Computed values

When RuCuAl3 (I4mm) is calculated with MACE-MPA-0 (machine-learned potential), the Hill shear modulus is 74.67 GPa, the Hill Young's modulus EH is 192.9 GPa, the C11 is 212.4 GPa, the C12 is 125.9 GPa, the C13 is 107.2 GPa and the C33 is 293.6 GPa. We ran rVV10 on As4S7 (P-1, #2) and found that its Hill shear modulus is 11.39 GPa, its Hill Young's modulus EH is 29.02 GPa and its VRH Poisson's ratio is 0.274. We ran SevenNet-0 (machine-learned potential) on Ba2TaO4 (I4/mmm) and found that its Hill shear modulus is 38.37 GPa, its Hill Young's modulus EH is 99.25 GPa, its C11 is 156.7 GPa, its C12 is 35.25 GPa, its C13 is 53.37 GPa and its C33 is 123.7 GPa. We ran PET-MAD-S 1.6 (machine-learned potential) on SbGa3N2As2 (P3m1, #156) (remark: doubtful: this method may have relaxed the cell to another structure than the given one) and found that its Hill shear modulus is 23.15 GPa, its Hill Young's modulus EH is 60.67 GPa, its C11 is 100.7 GPa, its C12 is 35.34 GPa, its C13 is 27.68 GPa and its C33 is 97.77 GPa. We ran PBEsol on zinc-blende CdTe (at 1 GPa) and found that its Hill shear modulus is 13.56 GPa, its Hill Young's modulus EH is 37.05 GPa, its C11 is 56.91 GPa, its C12 is 40.75 GPa and its C44 is 19.19 GPa. When CdTe (F-43m) at ambient pressure is measured, the shear modulus is 14.2 GPa and the C12 is 36.1 GPa. When CdTe (cubic, F-43m) at ambient pressure is measured, the Young's modulus is 36.52 GPa. When CdTe (zinc blende, F-43m) at ambient pressure is measured, the C44 is 20.61 GPa (77 K). When CdTe (zincblende, F-43m) at ambient pressure is measured, the C11 is 53.51 GPa (298 K). When Ba7SrO8 (P-6m2) is calculated with PET-OMAD-S (machine-learned potential), the Hill shear modulus is 29.11 GPa, the Hill Young's modulus EH is 76.99 GPa, the max. Γ phonon freq. (computed cell) is 424.2 cm^-1, the excess enthalpy over a mechanical mixture of P63/mmc BaO and P63/mmc SrO is 11.94 meV atom⁻¹, the VRH Poisson's ratio is 0.322 and the longitudinal acoustic velocity (polycrystalline average) is 4.234 km s⁻¹. We ran PET-OMat-S (machine-learned potential) on SrZn2AlSi (Imm2, #44) and found that its Hill shear modulus is 41.94 GPa, its Hill Young's modulus EH is 101.2 GPa, its VRH Poisson's ratio is 0.206, its longitudinal acoustic velocity (polycrystalline average) is 5.000 km s⁻¹, its polycrystalline transverse sound velocity is 3.041 km s⁻¹ and its elastic Debye temperature θD is 368.3 K. We ran PET-MAD-S 1.6 (machine-learned potential) on Al6P3AsSb2 (P3m1, #156) (in the unit cell of Ga6P3AsSb2) and found that its Hill shear modulus is 37.26 GPa, its Hill Young's modulus EH is 94.90 GPa, its C11 is 122.1 GPa, its C12 is 44.57 GPa, its C13 is 37.72 GPa and its C33 is 144.8 GPa.